Simulation summary

CuRh4Y5 [P4/mmm]
functional: r2SCAN
remark: metallic, and in good metals electrons carry most of the heat
B/G ratio: 2.90
longitudinal sound velocity: 4.49 km s⁻¹
shear wave velocity: 2.18 km s⁻¹
average sound velocity: 2.45 km s⁻¹
ΘD: 268 K
minimum lattice thermal conductivity: 0.67 W/(m K)